First-principles data

crystal; symmetry; method; result
Cl4Cs2I2Pd; I4/mmm, tetragonal; r²SCAN+rVV10; "one-dimensional rms displacement of Cs atoms at 0 K 0.052 Å; one-dimensional rms displacement of Pd atoms at 0 K 0.042 Å; one-dimensional rms displacement of I atoms at 0 K 0.048 Å; one-dimensional rms displacement of Cl atoms at 0 K 0.064 Å"
F2Fe2OSe2Sr2; I4/mmm, tetragonal; r²SCAN; "one-dimensional rms displacement of Sr atoms at 0 K 0.042 Å; one-dimensional rms displacement of Fe atoms at 0 K 0.049 Å; one-dimensional rms displacement of O atoms at 0 K 0.063 Å; one-dimensional rms displacement of Se atoms at 0 K 0.042 Å; one-dimensional rms displacement of F atoms at 0 K 0.062 Å"
Ge12Ni19; C2, monoclinic; r²SCAN; "one-dimensional rms displacement of Ni atoms at 0 K 0.044 Å; one-dimensional rms displacement of Ge atoms at 0 K 0.041 Å"
BaZrN2; P4/nmm; r²SCAN; "one-dimensional rms displacement of Ba atoms at 0 K 0.039 Å; one-dimensional rms displacement of Zr atoms at 0 K 0.032 Å; one-dimensional rms displacement of N atoms at 0 K 0.062 Å"